Computed values

Within r2SCAN, Sc4PS3 (Pm-3m, cubic) is found to have an orbital-resolved DOS at E_F for Sc 3d (eV⁻¹ per Sc atom) of 0.77, an orbital-resolved DOS at E_F for P 3p (eV⁻¹ per P atom) of 0.089 and an orbital-resolved DOS at E_F for S 3p (eV⁻¹ per S atom) of 0.058.

Within r2SCAN, ScZn3 (Fm-3m, cubic) is found to have an orbital-resolved DOS at E_F for Sc 3d (eV⁻¹ per Sc atom) of 0.65 and an orbital-resolved DOS at E_F for Zn 3d (eV⁻¹ per Zn atom) of 0.008.